hexagonal Co$_{2}$Si (P$\bar{6}$2m), with the lattice vectors of Pd$_{2}$Si by r²SCAN → lowest zone-center optical phonon frequency (negative if imaginary) 103.8 cm⁻¹
rhombohedral In$_{3}$S$_{2}$ (R$\bar{3}$m) by HSE → lowest zone-center optical phonon frequency (negative if imaginary) 37.47 cm⁻¹
orthorhombic TiNb$_{2}$Mo$_{3}$ (Cmm2) by r²SCAN → lowest zone-center optical phonon frequency (negative if imaginary) 64.96 cm⁻¹
Rb2PdS2 (Immm), +1% uniaxial strain along [100], other dimensions held by GGA-PBEsol → lowest zone-center optical phonon frequency (negative if imaginary) 57.10 cm⁻¹, average high-frequency dielectric constant 5.757, directionally averaged long-wavelength refractive index 2.399
monoclinic SO$_{3}$ (P2$_{1}$/c), +3% (010) biaxial strain by r²SCAN+D3(BJ) → lowest zone-center optical phonon frequency (negative if imaginary) 38.86 cm⁻¹
monoclinic In$_{2}$CuAg (Pm) by r²SCAN → lowest zone-center optical phonon frequency (negative if imaginary) 48.39 cm⁻¹
rhombohedral Hf$_{2}$Cr$_{3}$Mn (R$\bar{3}$m), +2.4% uniaxial strain parallel to [11$\bar{2}$0] by GGA-PBEsol → lowest zone-center optical phonon frequency (negative if imaginary) 154.8 cm⁻¹
tetragonal ZnScZr$_{2}$ (P4mm) by GGA-PBEsol → lowest zone-center optical phonon frequency (negative if imaginary) 98.02 cm⁻¹, ρ$_{ph}$(300 K) in the ab plane 77.45 μΩ-cm, phonon resistivity ρ$_{ph}$ parallel to c at room temperature 191.8 μΩ-cm, λ$_{ep}$ 0.564, electronic mean free path ℓ at room temperature 2.246 nm